With r²SCAN, we obtain for TiNb (P4/nmm) a cell volume of 70.96 Å³ and a number of formula units Z of 2.

Calculations on W2Mo2GeSi7 (Pm) with GGA-PBE yield a cell volume of 166.4 Å³ and a number of formula units Z of 1.

Calculations on Cd4HgTe5 (I-4) with GGA-PBEsol yield a cell volume (20 atoms) of 684.3 Å³.

With HSEsol, we obtain for Heusler Ru2MnSi (Fm-3m) a cell volume of 199.5 Å³ and a number of formula units Z of 4.